r2SCAN+U predicts that BaEr2NiO5 in Immm has a unit cell volume (Z = 2) of 240.5 Å³.
r2SCAN meta-GGA gives BiGePd6 in P4/mmm a unit cell volume (8 atoms) of 128.3 Å³.
GGA-PBEsol gives AlFe2Pd8 in C2/m a unit cell volume of 309.1 Å³ and a number of atoms in the cell of 22.
MACE-MPA-0 (machine-learned potential) predicts that AlAu2 in Fm-3m has a unit cell volume (12 atoms) of 227.6 Å³.
GFN1-xTB (tight binding) gives In4NP3 in Pmm2 a unit cell volume (8 atoms) of 192.6 Å³.
HSE06 hybrid DFT gives K3LiO4Pt in C2/c a unit cell volume of 593.6 Å³, a number of atoms in the cell of 36 and a volume per atom of 16.49 Å³.
r2SCAN meta-GGA predicts that AlBaCuSi2 in I-4m2 has a unit cell volume of 198.5 Å³ and a number of atoms in the cell of 10.
r2SCAN+D4 gives Ge2Te3 in C2/m a unit cell volume of 724.6 Å³ and a number of formula units Z of 4.